- rhombohedral Ge4SiC5 [R3m], external pressure of 8 GPa: LDA density of states within about 0.2 eV of the Fermi level 0.197 states/eV per atom
- Zr2RuGa3 [P63/mmc], (10-10) surface, 13.5 Å film: PBEsol density of states within about 0.2 eV of the Fermi level 0.852 states/eV per atom
- Na2UNbO6 [P4mm]: r2SCAN+U energy above hull 58 meV/atom, density 5.54 g/cm³
- triclinic Ba2CuMnP4O14 [P1]: r2SCAN+U field gradient Vzz (Cu) -17.4 ×10²¹ V/m², field gradient's asymmetry (Cu) 0.06, quadrupole coupling size (Cu) 92.6 MHz, highest NQR line (Cu) 46.3 MHz, field gradient Vzz (Mn) 7.55 ×10²¹ V/m², field gradient's asymmetry (Mn) 0.14
- orthorhombic MoSr2O4 [Cmce]: r2SCAN+U bulk modulus 131 GPa
- tetragonal Zn4Au3La2Ge [P-4m2]: r2SCAN reflectance (450 nm) 55 %, reflectance (550 nm) 60 %, reflectance (633 nm) 62 %, reflectance (650 nm) 64 %
- orthorhombic PdKF4 [Cmcm]: r2SCAN energy above hull 23 meV/atom, cohesive energy 3.49 eV/atom, density 3.84 g/cm³
- cubic ZrHf3C4 [Pm-3m], element: Hf: a learned potential, harmonic, on a structure that the potential relaxed and DFT didn't lowest optical phonon at Γ (negative if imaginary) by a learned potential 152 cm⁻¹, highest phonon at Γ without the LO shift by a learned potential 588 cm⁻¹, lowest phonon among the waves that double the cell (negative if imaginary) by a learned potential 112 cm⁻¹, most imaginary phonon (negative, or 0 if there is none) by a learned potential 0 cm⁻¹, top of the phonon spectrum by a learned potential 701 cm⁻¹, mean phonon frequency by a learned potential 371 cm⁻¹
- BaCeN2 [P63/mmc], at 300 K: r2SCAN lattice thermal conductivity (a) 2.9 W/(m K), lattice thermal conductivity (b) 2.9 W/(m K), lattice thermal conductivity (c) 3.1 W/(m K)
- PbGe3O8 [C2/m], -0.8% uniaxial strain along [010]: r2SCAN lattice constant a 9.016 Å, lattice constant b 5.999 Å, lattice constant c 4.608 Å, density 7.372 g/cm³, mean distance to the nearest neighbour 1.908 Å, shortest distance from Pb to its first shell of neighbours 2.108 Å
- amorphous In2O3-Al2O3-Ga2O3-SiO2 (28.3 mol% Al2O3, 11.3 mol% SiO2 and 10.4 mol% Ga2O3, balance In2O3): r2SCAN+rVV10 (remark: a learned potential made the glass; this method failed its lab check; its conductivities tend to be low) Allen-Feldman thermal conductivity (100 K) 0.414 W/(m K), Allen-Feldman thermal conductivity (150 K) 0.558 W/(m K), Allen-Feldman thermal conductivity (200 K) 0.660 W/(m K), Allen-Feldman thermal conductivity (250 K) 0.732 W/(m K), Allen-Feldman thermal conductivity (400 K) 0.848 W/(m K), Allen-Feldman thermal conductivity (500 K) 0.884 W/(m K)
- tetragonal Sc2Ba3O5Se [P4/mmm]: r2SCAN gap slope with pressure 72.1 meV/GPa, computed gap slope with log volume -5.80 eV, computed least direct gap slope with log volume -3.88 eV, hydrostatic bulk modulus 80.5 GPa
- monoclinic AuMg11Ba [C2/m]: r2SCAN unscreened plasma energy of free electrons 4.19 eV, least unscreened plasma energy over polarisations 3.83 eV, lowest plasmon 10.04 eV, plasmonic quality −ε1/ε2 at 633 nm 1.3, sunlight absorbed by an opaque piece 21 %, daylight through a 10 nm film 25 %
- KTl3F6 [P21/c]: r2SCAN hole mass (along b) 3.2 m_e, hole mass (at 15° from a) 5.2 m_e, hole mass (at 15° from the normal to the ab plane) 7.6 m_e
- BaSi4O9 [P-6c2], K on Ba's site: DD-RSH-CAM (remark: further charges may be stable) zero phonon line (electron capture at charge 0) 6.34 eV, relaxation energy (electron capture at charge 0) 1.79 eV, mean phonon energy (electron capture at charge 0) 89 meV, lower bound on the Huang Rhys factor (electron capture at charge 0) 20.0, classical barrier to nonradiative capture (electron capture at charge 0) 2.90 eV, emission peak if radiative (electron capture at charge 0) 4.56 eV
- Rb2Tl2Se2S [C2/m]: r2SCAN+rVV10 field gradient Vzz (Rb) 5.41 ×10²¹ V/m², field gradient's asymmetry (Rb) 0.08, quadrupole coupling size (Rb) 17.5 MHz, highest NQR line (Rb) 8.74 MHz, field gradient Vzz (Tl) -18.8 ×10²¹ V/m², field gradient's asymmetry (Tl) 0.74
- HoIn3 [Pm-3m]: r2SCAN (remark: metallic, and in good metals electrons carry most of the heat) bulk over shear modulus 2.30, longitudinal sound speed 3.36 km/s, transverse sound speed 1.76 km/s, mean sound speed 1.97 km/s, Debye temperature 203 K, minimum lattice thermal conductivity 0.46 W/(m K)
- tetragonal PtU2C2(110) surface [I4/mmm], PtU2C2 termination above PtU2C2: r2SCAN surface energy 1.4 J/m²
- NaZr3Nb6N6S6 [P-31m]: r2SCAN mean surface energy of the equilibrium shape 0.59 J/m², share of the equilibrium shape on its main form of face 61 %, flatness of the equilibrium shape 3.48, elongation of the equilibrium shape 1, formation energy of a 5 nm particle -1.414 eV per atom
- hexagonal Ga3Ir2Hf3 [P-62m]: r2SCAN absorption of a small sphere in water (400 to 700 nm) 14 μm²/μm³, absorption of a small sphere in water (700 to 1350 nm) 3.8 μm²/μm³
- rhombohedral Bi2GeS4 [R-3m], conduction electrons: HSE06+SOC highest power factor over relaxation time (with a coefficient of at least 100 microvolt per K, 900 K) 10 ×10¹⁰ W/(m K² s)
- Sc3Mn3Ge2Si [P-62m]: r2SCAN net magnetic moment 0.0 μB per atom
- monoclinic TiSrGe2O7 [C2], T/K = 300: r2SCAN lattice thermal conductivity 3.4 W/(m K), isotopically pure lattice thermal conductivity 3.4 W/(m K), lattice thermal conductivity in 100 nm grains 2.8 W/(m K), lattice thermal diffusivity 1.4 mm²/s, isochoric heat capacity 2.39 MJ/(m³ K), heat capacity weighted anharmonic linewidth percent of frequency 2.6
- tetragonal Zn2Ru2Ge [P4/mbm]: r2SCAN electrons per atom (filled shells, Ru 4d) 7.8, band centre from the Fermi level (filled shells, Ru 4d) -2.21 eV, electrons per atom (filled shells, Zn 3d) 10, band centre from the Fermi level (filled shells, Zn 3d) -7.01 eV, electrons per atom (filled shells, Ge 4s) 1.4, band centre from the Fermi level (filled shells, Ge 4s) -9.26 eV